Calculated properties

## 27R-SiC (space group R3m), B on C's site, site 3a at 0 0 0.03
HSE06 results
(+1/0) level relative to the valence band maximum: 0.06 eV
donor ionization energy (+1/0): 2.86 eV
acceptor ionization energy (0/-1): 0.88 eV
(0/-1) level's depth below the conduction band minimum: 2.04 eV
experimental value: SiC (4H, P63mc): defect level above the valence band = 647 meV (for B, acceptor, hexagonal site, photoluminescence), defect level above the valence band = 0.29 eV (single crystal, for B, acceptor, matched to 4.3 um infrared absorption peak)

## HfZrO4 (space group Pc, #7), lanthanum incorporated on the zirconium sublattice next to titanium incorporated on the hafnium sublattice, ordered alloy
PBE0 results
remark: the host may rearrange around La_Zr–Ti_Hf(+1)
(+1/0) level relative to the valence band maximum: 0.99 eV

## HgCd2SeS2 (space group Cmc21, #36), vanadium incorporated on the cadmium sublattice
r2SCAN+rVV10 with HSE06 band edges results
remark: further charges may be stable
(+3/+2) level relative to the valence band maximum: 0.10 eV
(+3/+2) level's depth below the conduction band minimum: 1.29 eV
(+2/+1) level relative to the valence band maximum: 0.27 eV
(+2/+1) level's depth below the conduction band minimum: 1.12 eV

## C (space group Fd-3m, #227), boron substitutional next to a boron substitutional
HSE06 results
acceptor ionization energy (0/-1): 1.35 eV
(0/-1) level's depth below the conduction band minimum: 3.96 eV
(-1/-2) level relative to the valence band maximum: 2.73 eV
(-1/-2) level's depth below the conduction band minimum: 2.57 eV

## MgAs4 (space group P41212), Ge on As's site, site 8b at 0.07 0.68 0.8
r2SCAN with HSE06 band edges results
acceptor ionization energy (0/-1): 0.07 eV
(0/-1) level's depth below the conduction band minimum: 1.40 eV

## ZnInPS (space group R3m, #160), phosphorus antisite on the sulfur site
DD-RSH-CAM results
acceptor ionization energy (0/-1): 0.05 eV
(0/-1) level's depth below the conduction band minimum: 1.90 eV

## CuMg2InS4 (space group I-42m, #121), magnesium antisite on the indium site
r2SCAN with HSE06 band edges results
remark: further charges may be stable
acceptor ionization energy (0/-1): 0.65 eV
(0/-1) level's depth below the conduction band minimum: 1.75 eV

## Bi4V2O11 (space group P-1), Ni on V's site
r2SCAN with HSE06 band edges results
(+2/0) level relative to the valence band maximum: 0.85 eV
(+2/0) level's depth below the conduction band minimum: 2.45 eV
(0/-2) level relative to the valence band maximum: 1.31 eV
(0/-2) level's depth below the conduction band minimum: 1.99 eV